Computed values

When LuOs2Si2 (I4/mmm) is calculated with MACE-MPA-0 (machine-learned potential), the cell volume V (10 atoms) is 166.2 Å³.

We ran PET-MAD-S 1.6 (machine-learned potential) on SnAsTe3 (P21/m) and found that its cell volume V is 319.9 Å³ and its number of formula units Z is 2.

We ran PET-OMat-S (machine-learned potential) on Ba4CrCuF12 (C2/m) and found that its cell volume V is 603.9 Å³ and its number of formula units Z is 2.

We ran DFT (PBEsol) on ZnMg2STe2 (Imm2) and found that its cell volume V is 333.7 Å³ and its number of atoms in the cell is 12.